Compound; Space group; Method; Remark; Net moment [μB/formula unit]
GaSiW; Fdd2, orthorhombic; r2SCAN meta-GGA; -; 0.00
Al3V2; C2/m, monoclinic; r2SCAN meta-GGA; -; 0.00
As3In4Sb; P-43m, cubic; r2SCAN meta-GGA; -; 0.00
USiS; P4/nmm; r2SCAN meta-GGA; the magnetic order is undecided; 0.00
PdScTe3; P4mm, tetragonal; r²SCAN+rVV10; -; 0.00
ScBr2Cl; Immm; r²SCAN+rVV10; -; 0.00
1T-Cl2V; -; revTPSS; "it relaxed far from the starting structure; in its own antiferromagnetic order"; 0.00
BiCd2I7; P-1, triclinic; r²SCAN+rVV10; -; 0.00
CsO2Tm; R-3m, rhombohedral; HISS; other calculations of this phase find no net moment; 2.0
AlLaNi4; Cmmm, orthorhombic; r2SCAN meta-GGA; -; 0.00
PoO(TeO3); P212121; r²SCAN+rVV10; -; 0.00
CaFeO6PbTa; F-43m, cubic; LAK; another spin order may be lower; 2.08
ThSb; Pm-3m; r2SCAN meta-GGA; the magnetic order is undecided; 0.71
Sr3Zn2Ga4; P-62m; r2SCAN meta-GGA; -; 0.00
KLi2S4Ta; I-42m, tetragonal; r²SCAN+rVV10; -; 0.00
D03-type AlCr3; -; WC; doubtful; 2.89
RbS8Tl2U3; R3m, rhombohedral; r²SCAN+rVV10; -; 5.00
CsCuTe3Zn2; P42/mmc, tetragonal; r²SCAN+rVV10; -; 0.00
Au2Ra; I41/amd, tetragonal; r2SCAN meta-GGA; -; 0.00
As32Cd7Ge8HfIn16; I-42m, tetragonal; r²SCAN+rVV10; the magnetic order is undecided; 1.13
BiNiO3; P-1; r²SCAN+U; -; 0.00
YRu2P2; I4/mmm; r2SCAN meta-GGA; -; 0.00
NH4SmI4; P2/c; r2SCAN meta-GGA; 4f moments left out; 0.00
S4Ta3; C2/m, monoclinic; r2SCAN meta-GGA; -; 0.00